1. S2TlY(0001) surface (R-3m): HSE06, as a correction to r2SCAN+rVV10 surface ionisation energy by HSE06 4.16 eV, surface electron affinity by HSE06 at the most stable face 2.17 eV
2. orthorhombic BiCrO3(100) surface: HSE06, as a correction to r2SCAN+rVV10 (remark: about 0.7 eV less on a face of like energy) surface ionisation energy by HSE06 5.78 eV, surface electron affinity by HSE06 at the most stable face 2.48 eV